{"formula": "Au4Cu(001) slab", "sg": "I4/mmm, no. 139", "case": "slab thickness = 9.7 Å", "xc": "r2SCAN+D4", "workfunction [eV]": 5.14}
{"formula": "Co6Sc12Te", "sg": "Im-3, no. 204", "xc": "r²SCAN", "net magnetization [μB per atom]": 0.06}
{"formula": "Al2Au8Sn", "sg": "C2/m, no. 12", "xc": "r²SCAN", "DOS at EF with SOC [per eV per atom]": 0.25}
{"formula": "Al3Nb2Ni", "sg": "P6_3/mmc, no. 194", "xc": "r²SCAN", "cell parameter a [angstrom]": 5.122, "cell length c [angstrom]": 7.787, "mass density [g/cc]": 6.108, "avg. NN distance rNN [angstrom]": 2.569, "minimum distance from Ni to its nearest neighbors [angstrom]": 2.450, "maximum distance from Ni to its first-shell neighbors [angstrom]": 2.450}